{"compound": "AuCoLa₄", "space_group": "C2/c", "method": "r2SCAN", "field gradient Vzz (Co) [×10²¹ V/m²]": -9.92, "field gradient's asymmetry (Co)": 0.28, "quadrupole coupling size (Co) [MHz]": 101, "highest NQR line (Co) [MHz]": 21.4}
{"compound": "PaOBr₃ (protactinium(V) oxybromide)", "space_group": "C2/m", "method": "r2SCAN+rVV10", "field gradient Vzz (Pa) [×10²¹ V/m²]": -29.3, "field gradient's asymmetry (Pa)": 0.44, "field gradient Vzz (O) [×10²¹ V/m²]": 0.21, "field gradient's asymmetry (O)": 1, "quadrupole coupling size (O) [MHz]": 0.129, "highest NQR line (O) [MHz]": 0.034}